Calculated properties

In2GaPAs2 (I-4m2) was studied in DFT-PBEsol, where its conventional cell volume (12 atoms) equals 304.2 Å³ and its volume per atom equals 25.35 Å³. Rh3Ga (I4/mmm) was studied in DFT (r2SCAN), where its conventional cell volume equals 110.3 Å³ and its number of formula units Z equals 2. Si3GeC4 (P-43m) was studied in AM05, where its conventional cell volume equals 85.80 Å³, its number of formula units Z equals 1 and its volume per atom equals 10.73 Å³. ThCr2Si2-type BaNi2As2 was studied in DFT (r2SCAN), where its conventional cell volume (Z = 2) equals 200.8 Å³. Zn3VO5 (Pmn21) was studied in r2SCAN+U+rVV10, where its conventional cell volume (Z = 8) equals 927.4 Å³ and its volume per atom equals 12.88 Å³. MgZn3O4 (Cm) was studied in PET-MAD-S 1.6 (machine-learned potential), where its conventional cell volume equals 188.9 Å³ and its number of formula units Z equals 2. Within mBEEF, Ba4ClF7 (Pm) is found to have a conventional cell volume (12 atoms) of 255.7 Å³. TiCrRu2N2 (P4mm) was studied in PET-OMat-S (machine-learned potential), where its conventional cell volume (Z = 1) equals 66.96 Å³. CsTe (P-62m) was studied in DFT-PBE, where its conventional cell volume (12 atoms) equals 664.8 Å³ and its volume per atom equals 55.40 Å³. Within r2SCAN+rVV10, Li5InO4 (P2/m) is found to have a conventional cell volume (Z = 1) of 90.30 Å³ and a volume per atom of 9.030 Å³. Within PET-OMat-S (machine-learned potential), samarium(II) sulfide (Fm-3m) is found to have a conventional cell volume (8 atoms) of 181.7 Å³. Rb2PbI4 (C2/m) was studied in MACE-MPA-0 (machine-learned potential), where its conventional cell volume equals 678.2 Å³ and its number of formula units Z equals 2. Cu3Sc3SiSe8 (P-4) was studied in DFT-PBEsol, where its conventional cell volume (15 atoms) equals 358.9 Å³. Within DFT-PBE, Ag6BSi2 (P-62m) is found to have a conventional cell volume of 143.9 Å³, a number of atoms in the cell of 9 and a volume per atom of 15.99 Å³. TiSi3C4 (Cm) was studied in DFT (r2SCAN), where its conventional cell volume (Z = 2) equals 176.2 Å³. Within PET-OMAD-S (machine-learned potential), Ga2AlBAs4 (P3m1) is found to have a conventional cell volume of 163.4 Å³ and a number of formula units Z of 1.